formula & symmetry & functional & RPA cohesive energy [eV/atom] & RPA formation energy [eV/atom] \\
\hline
BaB3C2N & C2/c & the RPA on formation and cohesion (on r2SCAN's orbitals) & 5.99 & -0.63 \\